Calculated properties

Q: What does GGA-PBE give for In2S [Pn-3m]?
A: The cell volume is 284.5 Å³, the number of atoms in the cell is 6 and the volume per atom is 47.42 Å³.